First-principles data

We ran GFN1-xTB (tight binding) on B3 titanium nitride and found that its energy difference ΔE vs. the rock salt (B1) structure is 94.33 meV/atom.